{"formula": "HgMoCl6", "sg": "P-1", "xc": "HSE06", "calculated bandgap [eV]": 1.7}
{"formula": "Al6Am4O12Te", "sg": "I-43m", "xc": "r2SCAN", "total magnetic moment per atom [μ_B/atom]": 1.2}